Simulation summary

At the MACE-MPA-0+D3(BJ) (machine-learned potential) level, H2AsPZrO6 (space group P3m1, trigonal) shows a unit cell volume of 142.5 Å³, a number of atoms in the cell of 11 and a volume per atom of 12.95 Å³.
At the DFT-r2SCAN level, Sc2IrRu3As4 (space group C222, orthorhombic) shows a unit-cell volume (Z = 2) of 334.9 Å³ and a volume per atom of 16.75 Å³.